crystal	symmetry	method	result
Zn4Ga5Al2	Immm	r²SCAN	permittivity at 633 nm (ε1) -47; permittivity at 633 nm (ε2) 37
ZnIrNiTi	I-4m2	r²SCAN	field gradient Vzz (Ti) -0.62 ×10²¹ V/m²; field gradient's asymmetry (Ti) 0.00; quadrupole coupling size (Ti) 3.73 MHz; highest NQR line (Ti) 0.800 MHz; field gradient's asymmetry (Ni) 0.00
zircon-type YPO4	-	AFQMC on cohesion (against r2SCAN)	correction by AFQMC to the cohesive energy 0.03 eV per atom
FeB-type ThSi	-	r²SCAN	width of hyperbolic range 0.00 eV; mean interband ε2 from 800 to 2500 nm 46